First-principles data

r2SCAN predicts that BaUTe<sub>4</sub> in No. 12 (remark: doubtful) has a unit cell volume of 854.5 Å³ and a number of atoms in the cell of 24.